glassy InGaZnO4, Al_i, mean over sites / HSE06 hybrid DFT (remark: this method failed its lab check; a learned potential made the glass; only 1 of 6 sites gave a value) / (2+/3+) level relative to the valence band maximum: 2.67 eV / (2+/3+) level's depth below the conduction band minimum: 0.10 eV / (1+/2+) level relative to the valence band maximum: 2.06 eV / (1+/2+) level's depth below the conduction band minimum: 0.71 eV
alpha-SnO, pair made of a nitrogen-for-oxygen substitution and an indium-for-tin substitution (NO–InSn) / HSE06 hybrid DFT / (1-/0) level relative to the valence band maximum: 0.25 eV / (1-/0) level's depth below the conduction band minimum: 0.36 eV / (2-/1-) level relative to the valence band maximum: 0.44 eV / (2-/1-) level's depth below the conduction band minimum: 0.18 eV
YF3 (yttrium fluoride) (P63/m), titanium-for-yttrium substitution (TiY) / r2SCAN with HSE06 band edges (remark: further charges may be stable) / (0/1+) level relative to the valence band maximum: 4.83 eV / (0/1+) level's depth below the conduction band minimum: 5.61 eV / (1-/0) level relative to the valence band maximum: 7.09 eV / (1-/0) level's depth below the conduction band minimum: 3.34 eV
Sr2AlGeP (P21/m), missing aluminum atom (VAl) / r2SCAN+rVV10 with HSE06 band edges / (0/1+) level relative to the valence band maximum: 0.67 eV / (0/1+) level's depth below the conduction band minimum: 0.02 eV